Calculated properties

When CoAl (cubic, Pm-3m) at ambient pressure is measured, the standard entropy is 54.4 J/(mol K) (298 K). PET-OMAD-S (machine-learned potential) gives B2 CoAl (#221) (at p = 12 GPa) a directionally averaged linear coefficient of thermal expansion (CTE) at 300 K of 7.745 10⁻⁶/K, an overall Grueneisen parameter (T = 300 K) of 1.673, a constant-pressure heat capacity at 300 K of 41.98 J/(mol K) and an entropy at 298.15 K of 37.82 J/(mol K).